| crystal | symmetry | theory | remark | result |
|---|---|---|---|---|
| Fe2VS4 | P-3m1 | DFT (r2SCAN) | - | total spin moment 0.00 μB per formula unit |
| Y₂MnCo₃ | P6/mmm | DFT (r2SCAN) | - | total spin moment 0.00 μB/formula unit |
| HoBi₂O₄Br | P4/mmm | r2SCAN+rVV10 | 4f moments left out | net moment 0.00 μB per formula unit |
| CrTiCl₂F₄ | C2/c | r2SCAN+U | - | total spin moment 0.00 μB/formula unit |
| BaY₂S₄ | Cmcm | DFT (r2SCAN) | - | net magnetic moment 0.00 μB per formula unit |
| TiCoGe | P6̄2m | PW91 | - | total magnetic moment 0.19 μB per formula unit |
| InMnVF₆ | P312 | DFT-PBEsol | another spin order may be lower | total magnetic moment 7.00 μB per formula unit |
| FePdTi2 | P4/mmm | DFT-PBEsol | - | total spin moment 0.38 μB/formula unit |
| NbMn₂ | P6₃/mmc | DFT-PBE | other calculations of this phase find no net moment | net magnetic moment per formula unit 0.69 μB |
| KNbMoO₆ | P4bm | r2SCAN+rVV10 | - | net moment 0.00 μB per formula unit |
| K₄Fe₃F₁₂ | C2/m | r2SCAN+U | - | magnetic moment 6.00 μB/formula unit |
| AuInTe₂ | I4̄2d | DFT (r2SCAN) | - | net magnetic moment 0.00 μB per formula unit |
| chalcopyrite AISe | - | DFT (r2SCAN) | - | total spin moment 0.00 μB per formula unit |
| TbCu2Al3 | P6/mmm | DFT-PBEsol | other calculations of this phase find no net moment | magnetic moment 5.85 μB per formula unit |
| strontium pentafluoroaluminate (SrAlF₅) | C2/c | DFT-PBE | - | magnetic moment per formula unit 0.00 μB |
| Cr₂S₃O₉ | P6₃/m | DFT (r2SCAN) | - | total magnetic moment per formula unit 0.00 μB |
| Bi₃SbSe₃ | P2₁/m | r2SCAN+rVV10 | - | magnetic moment 0.00 μB/formula unit |
| NiPt | I4₁/amd | LAK | - | magnetic moment 1.38 μB per formula unit |
| Ba6Y2Fe4O15 | C2 | DFT (r2SCAN) | - | net moment per formula unit 0.00 μB |
| Pt2Mo-type VNi₂ | - | DFT (r2SCAN) | - | magnetic moment per formula unit 0.00 μB |
| Mn₂HfSe₄ | Cmmm | r2SCAN+rVV10 | - | net magnetic moment 0.00 μB per formula unit |
| UPt₃ | I4/mmm | DFT (r2SCAN) | - | total magnetic moment per formula unit 1.77 μB |
| CePa₂O₇ | Immm | hybrid DFT (HSE06) | - | magnetic moment 0.00 μB/formula unit |
| BaVNiP₂ | I4̄m2 | DFT (r2SCAN) | - | net moment 1.05 μB per formula unit |